{"formula": "GdRuAu2Cu8", "sg": "P63/mmc, #194", "xc": "PBE+U", "unit cell volume [Å³]": 353.8, "number of atoms in the cell": 24}
{"formula": "Mg3PtSi3Ge2", "sg": "P-62m, #189", "xc": "DFT-HSE06", "unit-cell volume [Å³]": 154.1, "number of formula units Z": 1}
{"formula": "Th3Si2", "sg": "P4/mbm, #127", "xc": "SCAN", "conventional cell volume [Å³]": 253.7, "number of atoms in the cell": 10, "volume per atom [Å³]": 25.37}
{"formula": "Cs2TlCrCl6", "sg": "Fm-3m", "xc": "r2SCAN+U+rVV10", "cell volume V [Å³]": 1210, "number of atoms in the cell": 40}
{"formula": "Ba2SrCu3F14", "sg": "C2/c, #15", "xc": "DFT-r2SCAN", "unit cell volume (Z = 4) [Å³]": 1086}
{"formula": "InSiAsO6", "sg": "P312, #149", "xc": "DFT-HSE06", "cell volume [Å³]": 89.19, "number of formula units Z": 1}
{"formula": "PdIrNi2Ge2", "sg": "P-6m2", "xc": "MS-B86bl", "volume of the unit cell (6 atoms) [Å³]": 79.43, "volume per atom [Å³]": 13.24}
{"formula": "Sc4LiAg3", "sg": "P4/mmm, #123", "xc": "DFT-r2SCAN", "conventional cell volume (8 atoms) [Å³]": 161.3}
{"formula": "1T''-niobium ditelluride", "xc": "r2SCAN+rVV10", "unit-cell volume [Å³]": 479.5, "number of formula units Z": 6, "volume per atom [Å³]": 26.64}
{"formula": "SrMn3Cu2Bi4", "sg": "P-3m1, #164", "xc": "DFT-r2SCAN", "unit cell volume (Z = 1) [Å³]": 242.6}
{"formula": "AgAl3", "sg": "I4/mmm, #139", "xc": "SevenNet-l3i5 (machine-learned potential)", "conventional cell volume (8 atoms) [Å³]": 136.7}
{"formula": "Ba3Hf2O7", "sg": "I4/mmm, #139", "xc": "HSE06+D3", "unit cell volume (Z = 2) [Å³]": 389.5, "volume per atom [Å³]": 16.23}